crystal; symmetry; system; functional; remark; result
glassy B20C63N17 (at.%, 2.877 g/cm3); -; -; r2SCAN+rVV10; "a learned potential made the glass; this method failed its lab check; its conductivities tend to be low"; "Allen–Feldman κ at 100 K 0.449 W/m-K; Allen–Feldman κ at 150 K 0.860 W/m-K; Allen–Feldman κ at 200 K 1.28 W/m-K; Allen–Feldman κ at 250 K 1.66 W/m-K; Allen–Feldman κ at 400 K 2.48 W/m-K; Allen–Feldman κ at 500 K 2.80 W/m-K"
C3H7PO2; P-1, triclinic; under 3 GPa pressure; rVV10; -; calculated lowest direct band-gap energy E_dir 3.777 eV
chalcopyrite GeMgSb2; -; -; r2SCAN+rVV10; -; "average self-force constant of Mg 81 N/m; average self-force constant of Ge 150 N/m; average self-force constant of Sb 126 N/m"
AgF6InMg; P42nm, tetragonal; -; r²SCAN; signs depend on the cell's orientation; "r51 (ionic) -0.28 pm/V; r33 (ionic) 0.00 pm/V; r13 (ionic) -0.33 pm/V"
As2Mg; Pna21, orthorhombic; -; r²SCAN; -; "rigidity modulus 20 GPa; E 52 GPa"
Al5AuRh4; P4/mmm, tetragonal; -; r²SCAN; -; DOS at the Fermi level 0.25 per eV per atom
Ag4Ca5Rh; P4/mmm, tetragonal; -; r²SCAN; -; "interband part of Im ε(ω) at a photon energy of 3 eV 3.5; interband part of Im ε(ω) at a photon energy of 5 eV 3.6"
ordered LaW2PbSi0.5Ge0.5C; I4mm, tetragonal; -; MACE-MPA-0 (machine-learned potential); -; B_0 152 GPa
CoO6V2; Pbcn, orthorhombic; -; r2SCAN+U; -; "rigidity modulus 70 GPa; E 182 GPa"
AlOCl; Pmmn; at 300 K; r2SCAN+rVV10; -; "median v_g of heat-carrying phonons along the direction of lowest κ 2.8 km/s; median lifetime of the phonons responsible for heat conduction along the hardest heat-flow direction 120 ps"
ordered NaCdP0.5Sb0.5; Cm, monoclinic; -; TASK; -; "onset energy of strong light absorption (abs. coeff. 10/μm) 2.272 eV; R at 589 nm 29.43 %; refractive index at 589 nm 3.337; extinction coefficient k at 589 nm 0.321; refractive index at 193 nm 1.200; extinction coefficient k at 193 nm 2.195"
AgAu2Cu; Pmm2, orthorhombic; -; r²SCAN; -; calculated band gap 0.00 eV
CoSSb; Pbca, orthorhombic; at 600 kelvin; r²SCAN; -; "lattice contribution to the thermal conductivity along a within one grain of size 100 nm 4.8 W/m-K; lattice thermal conductivity along the b axis within a single 100 nm grain 5.4 W/m-K; grain-interior phonon thermal conductivity parallel to c at 100 nm grain size 3.6 W/m-K"
O32VZr15; P1, triclinic; -; r2SCAN+U and HSE06; signs depend on the cell's orientation; "d31 0.5 pC/N; d32 0.0 pC/N; d33 0.1 pC/N; d34 -0.8 pC/N; d35 -1.7 pC/N; d36 -0.4 pC/N"
La5SSb4; I4/m, tetragonal; -; r2SCAN+rVV10; -; DOS at the Fermi level 0.26 per eV per atom
CaAl2Si2-type As2BaMg2; -; -; r2SCAN+rVV10; -; "rigidity modulus 37 GPa; E 90 GPa"
B4ScTa(102) slab; Immm, orthorhombic; -; r²SCAN; -; surface energy 3.12 J/m²
hexagonal GeMn3; P63/mmc, hexagonal; +2.4% (11-20) biaxial strain; PBEsol+DMFT; -; "max. long-lived d moment (PM state) 3.312 μB; maximum short-time (τ = 0) d-shell moment 3.526 μB"
BaLa2O5Zn; I4/mcm, tetragonal; -; HSE06, of the electrons alone, at long wavelengths; -; "birefringence Δn 0.021; refractive index 2.040"
Zn3Cd2In2S8; F222; -3.6% biaxial strain in the (001) plane, other dimensions held; GGA-PBEsol; -; wavenumber of the lowest-lying optical phonon at the Brillouin zone centre (negative if imaginary) 33.63 cm-1
ordered Na0.5Li0.5BeP; P-3m1, trigonal; -; PET-OMAD-S (machine-learned potential); -; "wavenumber of the lowest-lying optical phonon at the Brillouin zone centre (negative if imaginary) 116.8 cm-1; κ_l,avg (300 K) 7.304 W/m-K; lattice thermal conductivity perpendicular to the c axis at 300 K 9.959 W/m-K; lattice contribution to the c-axis thermal conductivity at 300 K 1.996 W/m-K; average κ_L at 300 K (isotopically pure) 7.342 W/m-K"
MgV4O9; P4/n; -; r2SCAN+U; -; "one-dimensional rms displacement of Mg atoms at 0 K 0.063 Å; one-dimensional rms displacement of V atoms at 0 K 0.038 Å; one-dimensional rms displacement of O atoms at 0 K 0.060 Å"
O2ScTeY; P21/m, monoclinic; -; HSE06 + spin-orbit coupling; -; thermopower S (undoped, T = 900 K) 189 μV/K
KNa2O(OH); I4mm; Na vacancy; r2SCAN with HSE06 band edges; further charges may be stable; "trap level E_t − E_v (−1/0) 1.46 eV; trap depth E_c − E_t (−1/0) 2.39 eV"